[r2SCAN+rVV10] MgGaAl₂ in P4/mmm: unit cell volume = 68.52 Å³, number of formula units Z = 1, volume per atom = 17.13 Å³
[HSE06] CaTi₂O₄ in Cmcm: unit cell volume = 300.5 Å³, number of atoms in the cell = 28
[SOGGA] Ni₇Si in Fm3̄m: unit cell volume = 328.9 Å³, number of formula units Z = 4
[PBEsol] Al₅AsTe₃Se in Imm2: unit cell volume = 440.3 Å³, number of atoms in the cell = 20
[PBE] Li2Pb2Mg2O5 in P-3m1: unit cell volume = 134.2 Å³, number of atoms in the cell = 11
[PBEsol] Ga₂Al₂N₃Sb in Pm: unit cell volume = 123.0 Å³, number of formula units Z = 1
[r²SCAN] BaSrYTaO₆ in I4̄: unit cell volume = 292.7 Å³, number of atoms in the cell = 20
[PBE] K₃I₂ in P3̄m1: unit cell volume (Z = 1) = 270.8 Å³
[SevenNet-0 (machine-learned potential)] Nb₃Mn₂Ag in P4/mmm: unit cell volume (6 atoms) = 96.06 Å³
[HSE06] MoPdGeSi in Pmn2₁: unit cell volume (8 atoms) = 120.2 Å³
[r2SCAN+D4] AuCu₃ in R3̄m: unit cell volume (hexagonal axes, Z = 3) = 154.4 Å³
[PET-MAD-S 1.6 (machine-learned potential)] LaOsSi₃ in I4mm: unit cell volume (10 atoms) = 183.6 Å³
[PET-OMat-S (machine-learned potential)] VSiC₂ in R3m: unit cell volume (hexagonal axes, 12 atoms) = 132.9 Å³
[revTPSS] Al3N2Sb in P3m1: unit cell volume = 181.1 Å³, number of atoms in the cell = 12
[r2SCAN+D3(BJ)] BiSbTe3 in P21/m: unit cell volume = 339.6 Å³, number of atoms in the cell = 10
[SCAN] ordered Sn₀.₇₅Si₀.₂₅O₂ in Immm: unit cell volume (24 atoms) = 263.0 Å³
[LDA] NaAs₃ in R3̄m: unit cell volume (hexagonal axes, Z = 3) = 381.0 Å³
[r2SCAN+SOC] CsRbThBaS₄ in P2/m: unit cell volume (8 atoms) = 265.7 Å³, volume per atom = 33.21 Å³
[HSE06] La₅Ga₃Ti₃O₁₈ in C2/m: unit cell volume = 1399 Å³, number of atoms in the cell = 116
[r²SCAN] VCrRuSi in F4̄3m: unit cell volume (Z = 4) = 199.7 Å³
[r2SCAN+rVV10] SbOF₃ in P2₁/c: unit cell volume (Z = 4) = 266.8 Å³
[LDA] GaAlNP in R3m: unit cell volume (hexagonal axes, 12 atoms) = 182.6 Å³, volume per atom = 15.22 Å³
[r2SCAN+U] Ba3FeO5 in Fmmm: unit cell volume = 1245 Å³, number of atoms in the cell = 72
[HSE06] RbNaS in P4/nmm: unit cell volume = 167.9 Å³, number of atoms in the cell = 6, volume per atom = 27.99 Å³
[LDA] AlBNAs in P6̄m2: unit cell volume = 59.53 Å³, number of formula units Z = 1
[PBEsol] Fe3Pd4Ni2 in C2/m: unit cell volume (18 atoms) = 229.6 Å³, volume per atom = 12.75 Å³
[r²SCAN] BaSrPdGa in R3m: unit cell volume (hexagonal axes) = 440.3 Å³, number of atoms in the cell = 12
[r2SCAN+rVV10] Ba3Zr2PbO9 in P-3m1: unit cell volume = 224.8 Å³, number of formula units Z = 1
[r²SCAN] LuCuSn in P6₃mc: unit cell volume = 122.4 Å³, number of atoms in the cell = 6
[PBEsol] CsBeP in P6₃/mmc: unit cell volume (Z = 2) = 141.0 Å³
[PET-OMAD-S+D3(BJ) (machine-learned potential)] InB5N6 in P-62m: unit cell volume = 117.0 Å³, number of atoms in the cell = 12
[r²SCAN] Mg₂MnPd₉ in P4/mmm: unit cell volume = 180.8 Å³, number of formula units Z = 1